Computed values

formula; space group; theory; volume per atom [Å^3/atom]
Cr2Si (chromium silicide); I4/mmm; r2SCAN meta-GGA; 12